Crystal & Space group & System & Functional & Result \\
\hline
Al2NZr3 & P4_132 & - & DFT (r2SCAN) & ΔEf -0.97 eV/atom \\
Te9V2 & C2/c & - & r²SCAN+rVV10 & magnetic moment 0.00 μB per atom \\
CuInSSe2Zr & Cmcm & - & hybrid DFT (HSE06) & computed smallest direct gap 0.79 eV; computed band gap with SOC 0.78 eV \\
Li2MnS4Si & Pna2_1 & - & DFT (r2SCAN) & CBM effective mass 1.90 m₀ \\
Li4AgCu3F12 & Im-3 & - & r²SCAN+U & average QTAIM atomic volume of Li 2.7 Å³; average QTAIM atomic volume of Ag 15.8 Å³; average QTAIM atomic volume of Cu 9.5 Å³; average QTAIM atomic volume of F 12.0 Å³ \\
Ca2CuSr & P4mm & - & DFT (PBEsol) & bulk modulus B0 23 GPa \\
AlCuS4Zr & Imma & - & HSE06 + spin-orbit coupling & undoped a-axis Seebeck coefficient at 600 K -321 μV K⁻¹; undoped a-axis Seebeck coefficient at 900 K -218 μV K⁻¹; intrinsic b-axis thermopower at 600 K -239 μV K⁻¹; intrinsic b-axis thermopower at 900 K -152 μV K⁻¹; Seebeck coefficient along c at zero doping and T = 600 K 90 μV K⁻¹; Seebeck coefficient along c at zero doping and T = 900 K 146 μV K⁻¹ \\
FeV4S8 & F-43m & - & DFT (r2SCAN) & calculated density 3.67 g/cm³; cohesive energy 4.67 eV/atom; total DOS at the Fermi energy 0.323 per eV per atom \\
K(100)/NbRh3(100) & - & - & r²SCAN+rVV10 & interfacial work of separation 1.30 J/m²; d_min (film–substrate) 3.20 Å; junction contact potential -2.46 eV \\
C16H30N4O2S2 & P-1 & - & r²SCAN+rVV10 & CBM effective mass 3.90 m₀ \\
Mg2(SeO3)F2 & Pnma & Ho on Mg's site, in the growth that favours it most & r²SCAN with HSE06 band edges & defect formation energy with EF halfway between the VBM and CBM 1.59 eV \\
Ba2Si3O8 & P21 & P on Si's site, site 2a at 0.15 0.02 0.39 & r²SCAN with HSE06 band edges & unpaired electron count at charge +1 0.00; unpaired electron count at charge 0 1; unpaired electron count at charge -1 0.00 \\